compound & space group & method & result \\
\hline
RaCaGdBiO$_{6}$ & #15 & DFT (r2SCAN) & unit cell volume 623.2 Å³; number of atoms in the cell 40 \\
ordered Ba$_{0.25}$Sr$_{0.75}$ & #225 & DFT-PBEsol & cell volume (16 atoms) 848.0 Å³ \\
RaTiO$_{3}$ & #20 & DFT (r2SCAN) & volume of the unit cell (Z = 8) 575.2 Å³ \\
Cu$_{2}$AlBSe$_{4}$ & #82 & DFT (LDA) & volume of the unit cell (Z = 2) 295.1 Å³ \\
AgCuAl$_{2}$ & #164 & DFT-PBEsol & volume of the unit cell 66.38 Å³; number of atoms in the cell 4; volume per atom 16.59 Å³ \\
LiLu$_{2}$ZnIn$_{2}$ & #187 & DFT-PBE & cell volume V (6 atoms) 133.5 Å³ \\
barium tritelluride & #113 & r2SCAN+rVV10 & volume of the conventional unit cell 281.4 Å³; number of formula units Z 2 \\
Ag$_{6}$BiSbS$_{4}$Se$_{4}$ & #1 & DFT-PBEsol & unit-cell volume (Z = 1) 403.8 Å³ \\